{"formula": "LaIrRh", "sg": "Imma", "xc": "DFT-r2SCAN", "length of lattice vector a [Å]": 5.404, "unit cell dimension b [Å]": 5.435, "c [Å]": 7.703, "density [g/cm³]": 12.74, "mean distance to the closest neighbouring atom [Å]": 2.864}
{"formula": "Pb2CdSeTe2", "sg": "P3m1", "case": "substitutional S on the Te site (next to 6 Pb), 1 of 8 replaced", "xc": "DFT-r2SCAN", "length of lattice vector a [Å]": 4.383, "c [Å]": 10.90, "average nearest-neighbor distance at the 6-coordinate dopant site [Å]": 3.094, "ΔV_atom/V_atom [%]": -1.356}
{"formula": "Sr2CaMgCu4Sb4", "sg": "C2/m", "case": "(001) in-plane biaxial strain of -1%", "xc": "DFT-r2SCAN", "length of lattice vector a [Å]": 18.05, "unit cell dimension b [Å]": 4.405, "c [Å]": 7.758, "density [g/cm³]": 5.805, "mean distance to the closest neighbouring atom [Å]": 2.773, "shortest center-to-vertex distance in the Mg coordination polyhedron [Å]": 2.963}
{"formula": "AuCu3-type UAl3", "xc": "DFT (LDA)", "length of lattice vector a [Å]": 4.184, "measured": "a = 4.254 Å (ordered Cu3Au type)"}
{"formula": "AgCu3Al2", "sg": "P3m1", "xc": "DFT-r2SCAN", "length of lattice vector a [Å]": 2.750, "c [Å]": 12.59, "density [g/cm³]": 7.099, "mean distance to the closest neighbouring atom [Å]": 2.584, "shortest nearest-neighbor distance [Å]": 2.541}
{"formula": "Rh3NiGa2", "sg": "P-3m1", "case": "-3% strain applied along the [1-100] axis", "xc": "DFT-r2SCAN", "length of lattice vector a [Å]": 4.126, "c [Å]": 5.204, "density [g/cm³]": 10.75, "mean distance to the closest neighbouring atom [Å]": 2.504, "shortest center-to-vertex distance in the Rh coordination polyhedron [Å]": 2.484, "longest Rh–X distance (X = first-shell neighbor) [Å]": 3.049}
{"formula": "Rh2TiSn", "sg": "I4/mmm", "xc": "DFT-r2SCAN", "length of lattice vector a [Å]": 4.123}
{"formula": "Sc2S3", "sg": "R-3c", "case": "substitutional Co on the Sc site, 1 of 16 replaced", "xc": "DFT-HSE06", "length of lattice vector a [Å]": 6.411, "c [Å]": 17.42, "average nearest-neighbor distance at the 6-coordinate dopant site [Å]": 2.380, "ΔV_atom/V_atom [%]": -2.083}
{"formula": "SrYCuS3", "sg": "Cmcm", "case": "substitutional P on the S site (5-fold site), 1 of 18 replaced", "xc": "DFT-r2SCAN", "length of lattice vector a [Å]": 3.935, "unit cell dimension b [Å]": 13.02, "c [Å]": 10.28, "mean dopant–nearest-neighbour distance [Å]": 2.269, "ΔV_atom/V_atom [%]": 0.554}
{"formula": "NaBC", "sg": "P63/mmc", "xc": "DFT-HSE06", "length of lattice vector a [Å]": 2.799, "c [Å]": 8.355, "density [g/cm³]": 2.685, "mean distance to the closest neighbouring atom [Å]": 1.957, "shortest nearest-neighbor distance [Å]": 1.616}
{"formula": "Cu2SnS2Te", "sg": "Imm2", "xc": "DFT-PBEsol", "length of lattice vector a [Å]": 3.990, "unit cell dimension b [Å]": 11.81, "c [Å]": 5.602, "density [g/cm³]": 5.504, "mean distance to the closest neighbouring atom [Å]": 2.356}
{"formula": "HfO2", "sg": "P42/nmc", "xc": "DFT-r2SCAN", "length of lattice vector a [Å]": 3.577, "c [Å]": 5.202, "density [g/cm³]": 10.50, "mean distance to the closest neighbouring atom [Å]": 2.059, "shortest center-to-vertex distance in the O coordination polyhedron [Å]": 2.059, "longest O–X distance (X = first-shell neighbor) [Å]": 2.059, "measured": "HfO2 (phase not stated): density 10.2 g/cm³"}